Calculated properties

## Ca3Ag4Al2 in C2/m
DFT (r2SCAN) results
energy above hull: 37 meV/atom
cohesive energy: 3.06 eV/atom
states at Fermi level: 0.51 per eV per atom
unenhanced Sommerfeld coefficient: 10.89 mJ/(mol K²)
density: 4.86 g/cm³

## Y4PtIn12 in Im-3m
DFT (r2SCAN) results
energy above hull: 50 meV/atom
cohesive energy: 3.54 eV/atom
states at Fermi level: 0.22 per eV per atom
unenhanced Sommerfeld coefficient: 8.8 mJ/(mol K²)
density: 7.82 g/cm³
formation energy with spin-orbit coupling: -0.541 eV/atom

## Sr2NiAuN in P4/mmm
DFT (r2SCAN) results
energy above hull: 35 meV/atom
cohesive energy: 3.97 eV/atom
states at Fermi level: 0.46 per eV per atom
unenhanced Sommerfeld coefficient: 5.40 mJ/(mol K²)
density: 7.12 g/cm³
formation energy with spin-orbit coupling: -0.675 eV/atom

## ScTiP2 in R-3m
DFT (r2SCAN) results
energy above hull: 52 meV/atom
cohesive energy: 5.32 eV/atom
states at Fermi level: 0.54 per eV per atom
unenhanced Sommerfeld coefficient: 5.08 mJ/(mol K²)
density: 3.79 g/cm³

## Hf5Mn4Co in P4/mmm
DFT (r2SCAN) results
energy above hull: 109 meV/atom
cohesive energy: 5.03 eV/atom
states at Fermi level: 0.79 per eV per atom
unenhanced Sommerfeld coefficient: 18.5 mJ/(mol K²)
density: 11.72 g/cm³
formation energy with spin-orbit coupling: -0.099 eV/atom

## YPdP in P21/m
DFT (r2SCAN) results
energy above hull: 18 meV/atom
cohesive energy: 5.24 eV/atom
states at Fermi level: 0.11 per eV per atom
unenhanced Sommerfeld coefficient: 0.81 mJ/(mol K²)
density: 6.99 g/cm³

## La2Mg12Ag7 in P-6
DFT (r2SCAN) results
energy above hull: 20 meV/atom
cohesive energy: 2.49 eV/atom
states at Fermi level: 0.50 per eV per atom
unenhanced Sommerfeld coefficient: 25.0 mJ/(mol K²)
density: 4.73 g/cm³

## NiRh3Ge4 in Pm
DFT (r2SCAN) results
energy above hull: 0.0 meV/atom
cohesive energy: 5.05 eV/atom
states at Fermi level: 0.30 per eV per atom
unenhanced Sommerfeld coefficient: 5.68 mJ/(mol K²)
density: 9.26 g/cm³

## MnCu8Zn6 in R-3
DFT (r2SCAN) results
energy above hull: 80 meV/atom
cohesive energy: 2.90 eV/atom
states at Fermi level: 0.29 per eV per atom
unenhanced Sommerfeld coefficient: 10.3 mJ/(mol K²)
density: 8.31 g/cm³

## Sr4PdSn in C2/c
DFT (r2SCAN) results
energy above hull: 86 meV/atom
cohesive energy: 2.95 eV/atom
states at Fermi level: 0.55 per eV per atom
unenhanced Sommerfeld coefficient: 7.74 mJ/(mol K²)
density: 4.17 g/cm³
formation energy with spin-orbit coupling: -0.521 eV/atom

## Ag2MgAlTe4 in I-4
r²SCAN+rVV10 results
energy above hull: 80 meV/atom
cohesive energy: 3.14 eV/atom
states at Fermi level: 0.86 per eV per atom
unenhanced Sommerfeld coefficient: 16.32 mJ/(mol K²)
density: 5.17 g/cm³
formation energy with spin-orbit coupling: -0.397 eV/atom

## La2PdSi3 in Fmmm
DFT (r2SCAN) results
energy above hull: 0.0 meV/atom
cohesive energy: 5.31 eV/atom
states at Fermi level: 0.63 per eV per atom
unenhanced Sommerfeld coefficient: 9.00 mJ/(mol K²)
density: 5.88 g/cm³

## CeCo12B6 in R-3m
DFT (r2SCAN) results
energy above hull: 0.0 meV/atom
cohesive energy: 5.40 eV/atom
states at Fermi level: 0.47 per eV per atom
unenhanced Sommerfeld coefficient: 21.1 mJ/(mol K²)
density: 8.11 g/cm³
measured: Sommerfeld coefficient = 115 mJ/(mol K²) (specific heat)

## La2GdMg3Pt2Au in Amm2
DFT (r2SCAN) results
energy above hull: 5 meV/atom
cohesive energy: 4.41 eV/atom
states at Fermi level: 0.69 per eV per atom
unenhanced Sommerfeld coefficient: 14.67 mJ/(mol K²)
density: 8.66 g/cm³
formation energy with spin-orbit coupling: -0.872 eV/atom

## BaAg3 in R-3m
DFT (r2SCAN) results
energy above hull: 28 meV/atom
cohesive energy: 2.86 eV/atom
states at Fermi level: 0.35 per eV per atom
unenhanced Sommerfeld coefficient: 3.24 mJ/(mol K²)
density: 6.99 g/cm³

## Sc6PtAs2Se3 in C2/m
DFT (r2SCAN) results
energy above hull: 52 meV/atom
cohesive energy: 5.25 eV/atom
states at Fermi level: 0.52 per eV per atom
unenhanced Sommerfeld coefficient: 14.8 mJ/(mol K²)
density: 5.73 g/cm³
formation energy with spin-orbit coupling: -1.652 eV/atom

## Sc4Mg5 in I4/mmm
DFT (r2SCAN) results
energy above hull: 12 meV/atom
cohesive energy: 2.77 eV/atom
states at Fermi level: 0.62 per eV per atom
unenhanced Sommerfeld coefficient: 13.14 mJ/(mol K²)
density: 2.36 g/cm³

## Zr2PdZn2 in P4/mbm
DFT (r2SCAN) results
energy above hull: 66 meV/atom
cohesive energy: 4.12 eV/atom
states at Fermi level: 0.70 per eV per atom
unenhanced Sommerfeld coefficient: 8.25 mJ/(mol K²)
density: 7.88 g/cm³

## YNi4Pd in F-43m
DFT (r2SCAN) results
energy above hull: 84 meV/atom
cohesive energy: 4.78 eV/atom
states at Fermi level: 0.96 per eV per atom
unenhanced Sommerfeld coefficient: 13.56 mJ/(mol K²)
density: 8.77 g/cm³

## Sr7Os4O19 in C2/m
DFT (r2SCAN) results
energy above hull: 0.0 meV/atom
cohesive energy: 5.52 eV/atom
states at Fermi level: 0.28 per eV per atom
unenhanced Sommerfeld coefficient: 19.5 mJ/(mol K²)
density: 7.14 g/cm³
formation energy with spin-orbit coupling: -2.219 eV/atom

## Hf2PdAl in P4/nmm
DFT (r2SCAN) results
energy above hull: 77 meV/atom
cohesive energy: 5.63 eV/atom
states at Fermi level: 0.57 per eV per atom
unenhanced Sommerfeld coefficient: 5.40 mJ/(mol K²)
density: 11.04 g/cm³
formation energy with spin-orbit coupling: -0.530 eV/atom

## Sr6Sn2ON in Fm-3m
r²SCAN+rVV10 results
energy above hull: 0.0 meV/atom
cohesive energy: 3.93 eV/atom
states at Fermi level: 0.50 per eV per atom
unenhanced Sommerfeld coefficient: 11.8 mJ/(mol K²)
density: 4.79 g/cm³
formation energy with spin-orbit coupling: -1.306 eV/atom

## La2MgS3 in P-3m1
DFT (r2SCAN) results
energy above hull: 86 meV/atom
cohesive energy: 5.17 eV/atom
states at Fermi level: 0.27 per eV per atom
unenhanced Sommerfeld coefficient: 3.84 mJ/(mol K²)
density: 4.78 g/cm³

## Ba3BiRu2O9 in P-3m1
DFT (r2SCAN) results
energy above hull: 16 meV/atom
cohesive energy: 5.13 eV/atom
states at Fermi level: 0.20 per eV per atom
unenhanced Sommerfeld coefficient: 7.0 mJ/(mol K²)
density: 7.42 g/cm³
formation energy with spin-orbit coupling: -1.997 eV/atom

## MnNi4Pd in F-43m
DFT (r2SCAN) results
energy above hull: 105 meV/atom
cohesive energy: 4.40 eV/atom
states at Fermi level: 0.91 per eV per atom
unenhanced Sommerfeld coefficient: 12.84 mJ/(mol K²)
density: 9.11 g/cm³

## Y3RhPt2 in Cmmm
DFT (r2SCAN) results
energy above hull: 51 meV/atom
cohesive energy: 6.00 eV/atom
states at Fermi level: 0.47 per eV per atom
unenhanced Sommerfeld coefficient: 6.66 mJ/(mol K²)
density: 10.14 g/cm³
formation energy with spin-orbit coupling: -1.116 eV/atom

## Ni2RuRh5 in I4/mmm
DFT (r2SCAN) results
energy above hull: 60 meV/atom
cohesive energy: 5.29 eV/atom
states at Fermi level: 0.86 per eV per atom
unenhanced Sommerfeld coefficient: 16.24 mJ/(mol K²)
density: 11.56 g/cm³

## NiIr5Ga6 in P2/m
DFT (r2SCAN) results
energy above hull: 30 meV/atom
cohesive energy: 5.19 eV/atom
states at Fermi level: 0.29 per eV per atom
unenhanced Sommerfeld coefficient: 8.3 mJ/(mol K²)
density: 14.59 g/cm³
formation energy with spin-orbit coupling: -0.387 eV/atom

## SrGa4Al2 in Immm
DFT (r2SCAN) results
energy above hull: 78 meV/atom
cohesive energy: 3.17 eV/atom
states at Fermi level: 0.29 per eV per atom
unenhanced Sommerfeld coefficient: 4.83 mJ/(mol K²)
density: 4.81 g/cm³

## Mn2Cu2Al3 in Cmmm
DFT (r2SCAN) results
energy above hull: 53 meV/atom
cohesive energy: 3.81 eV/atom
states at Fermi level: 0.34 per eV per atom
unenhanced Sommerfeld coefficient: 5.67 mJ/(mol K²)
density: 5.58 g/cm³

## Ca3Ag8Zn in R3m
DFT (r2SCAN) results
energy above hull: 66 meV/atom
cohesive energy: 2.73 eV/atom
states at Fermi level: 0.45 per eV per atom
unenhanced Sommerfeld coefficient: 12.6 mJ/(mol K²)
density: 6.92 g/cm³

## Pd4AgAu5 in P4/mmm
DFT (r2SCAN) results
energy above hull: 31 meV/atom
cohesive energy: 3.73 eV/atom
states at Fermi level: 0.32 per eV per atom
unenhanced Sommerfeld coefficient: 7.6 mJ/(mol K²)
density: 15.25 g/cm³
formation energy with spin-orbit coupling: -0.091 eV/atom